crystal & symmetry & theory & maximum spin polarization of the current over all directions [%] & maximum altermagnetic spin splitting [eV] & average AM spin splitting [eV] & E(lowest non-altermagnetic order) − E(lowest altermagnetic order) [meV per magnetic atom] \\
\hline
C2 Fe1 Nd1 & Cc & r²SCAN & 34 & 0.84 & 0.170 & 11.2 \\